Computed values

ZnHoCsTe3 (space group #63), r2SCAN+rVV10 optimized structure / G0W0 and the Wannier-Mott model, for the lowest exciton, which may be dark or indirect (remark: with the binding by the Wannier–Mott model; 4f levels left out) / theoretical E_g,opt: 2.64 eV [experiment: band gap = 2.12 eV (approximate value)]